Tl2TiF6 (P-3m1) by HSE06 → formation energy -2.89 eV/atom
NbW3 (Fm-3m) by r2SCAN → formation energy -0.06 eV/atom
SrHBr (strontium hydride bromide) (P4/nmm) by r2SCAN → formation energy -1.61 eV/atom
BaHfS3 (barium hafnium sulfide) (P63/mmc) by r2SCAN → formation energy -2.08 eV/atom
K2CdO2 (Pbcn) by r2SCAN → formation energy -1.30 eV/atom
LaYBr3Cl3 (P-6), (1+1) SL by MACE-MPA-0 (machine-learned potential) → formation energy -2.28 eV/atom
In2PN (R3m) by LAK (remark: doubtful: it includes the strain energy of another functional's geometry) → formation energy -0.11 eV/atom
Li2AlCrO4 (R-3m) by r²SCAN+U → formation energy -2.72 eV/atom
Bi2Ti2O7 (Fd-3m) by r2SCAN → formation energy -2.38 eV/atom
stannite Cu2CdGeSe4 (I-42m) by r²SCAN+rVV10 → formation energy -0.40 eV/atom
CoPdBeAl (P4mm) by r2SCAN → formation energy -0.54 eV/atom
NbMoO2F4 (P-1) by r²SCAN+U → formation energy -2.96 eV/atom
Rh3Sb (Pm-3m) by r2SCAN → formation energy -0.27 eV/atom
CaCuO2Br (P2221) by r²SCANh → formation energy -1.66 eV/atom
Sr4Ta2O9 (P321) by HSE06 → formation energy -3.07 eV/atom
Cu2ZnSnSTeSe2 (P1) by rev-vdW-DF2 → formation energy -0.36 eV/atom
CaMoN2 (P63/mmc) by r2SCAN → formation energy -1.08 eV/atom
In2TiBr6 (P-31m) by r²SCAN+rVV10 → formation energy -1.05 eV/atom
NaLi3SiO4 (P42) by r2SCAN → formation energy -2.50 eV/atom
B2CO5 (C2), spin-unpolarized by PBE → formation energy -1.81 eV/atom
Sc2PdPt (P4/mmm) by r2SCAN → formation energy -1.11 eV/atom
Ni2GaOF5 (Pca21) by r²SCAN+U → formation energy -2.36 eV/atom
GdPtSn (P-62m) by r2SCAN → formation energy -1.14 eV/atom
CaNiAl4 (Cmcm) by r2SCAN → formation energy -0.43 eV/atom
WGeC2 (P3m1) by r²SCAN+rVV10 (remark: doubtful: it includes the strain energy of another functional's geometry) → formation energy 0.51 eV/atom
Cu3TaS4 (copper tantalum sulfide) (P-43m) by r2SCAN → formation energy -0.65 eV/atom
BeZnB6 (R-3m) by PBE → formation energy 0.32 eV/atom
SrNi3Ge2 (P63/mmc) by r²SCAN+rVV10 → formation energy -0.46 eV/atom
CaNiPdP2 (I-4m2) by r2SCAN → formation energy -0.88 eV/atom
Na3Hg6Sn4F23 (C2) by r2SCAN → formation energy -2.31 eV/atom
K4HgO3 (C2/m) by r2SCAN → formation energy -1.14 eV/atom
Y3Sc3RuTe2 (P-62m) by PBE → formation energy -0.80 eV/atom